DFT results

DFT (r2SCAN) run on orthorhombic PtIrMn₂ [Cmmm] finished: first-step gravimetric F₂ capacity = 6.6 %